crystal & symmetry & functional & result \\
\hline
LiPaBr5 & C2/c & r2SCAN+rVV10 & nearest neighbours (Li–Br) 2.52 Å; nearest neighbours (Pa–Br) 2.76 Å \\
orthorhombic Sr$_{3}$Al$_{11}$ & #71 & r²SCAN & nearest neighbours (Al–Al) 2.68 Å; nearest neighbours (Sr–Al) 3.28 Å \\
trigonal BaCe(AsO$_{4}$)$_{2}$ & #147 & r²SCAN & nearest neighbours (As–O) 1.65 Å; nearest neighbours (Ce–O) 2.23 Å; nearest neighbours (Ba–O) 2.97 Å \\
tetragonal BaAu$_{11}$ & #141 & r²SCAN & nearest neighbours (Au–Au) 2.74 Å; nearest neighbours (Ba–Au) 3.57 Å \\
CuAg2In4 & C2/m & r²SCAN & nearest neighbours (Cu–In) 2.66 Å; nearest neighbours (Cu–Ag) 2.72 Å \\
tetragonal La$_{2}$CuAu$_{3}$Si$_{4}$ & #115 & r²SCAN & nearest neighbours (Au–Si) 2.51 Å; nearest neighbours (Cu–Si) 2.52 Å; nearest neighbours (La–Si) 3.30 Å \\
monoclinic Li$_{3}$UV$_{2}$S$_{6}$ & #12 & r²SCAN & nearest neighbours (V–S) 2.51 Å; nearest neighbours (Li–S) 2.55 Å; nearest neighbours (U–S) 2.65 Å \\
Au2GaTa2Se4 & P3m1 & r2SCAN+rVV10 & nearest neighbours (Au–Ga) 2.58 Å; nearest neighbours (Ta–Se) 2.58 Å \\
tetragonal LaFeCoAs$_{2}$ & #119 & r²SCAN & nearest neighbours (Co–As) 2.37 Å; nearest neighbours (Fe–As) 2.37 Å; nearest neighbours (La–As) 3.24 Å \\
orthorhombic TiTa$_{2}$Rh$_{3}$ & #65 & r²SCAN & nearest neighbours (Ti–Rh) 2.65 Å; nearest neighbours (Ta–Rh) 2.68 Å \\
tetragonal Cs$_{2}$RaAm$_{2}$O$_{7}$ & #139 & r²SCAN & nearest neighbours (Am–O) 1.96 Å; nearest neighbours (Ra–O) 2.99 Å; nearest neighbours (Cs–O) 3.12 Å \\
orthorhombic Cr$_{5}$Pt$_{3}$ & #65 & r²SCAN & nearest neighbours (Cr–Pt) 2.66 Å \\
monoclinic Ag$_{3}$PdBr$_{7}$ & #8 & r2SCAN+rVV10 & nearest neighbours (Pd–Br) 2.47 Å; nearest neighbours (Ag–Br) 2.61 Å \\
orthorhombic RbMgInF$_{6}$ & #74 & r²SCAN & nearest neighbours (Mg–F) 1.91 Å; nearest neighbours (In–F) 2.06 Å; nearest neighbours (Rb–F) 2.84 Å \\
AgAl4Se7 & Pmn21 & r2SCAN+rVV10 & nearest neighbours (Al–Se) 2.37 Å; nearest neighbours (Ag–Se) 2.54 Å \\
monoclinic ferrous orthotitanate & #15 & r2SCAN+U & nearest neighbours (Ti–O) 1.88 Å; nearest neighbours (Fe–O) 2.00 Å \\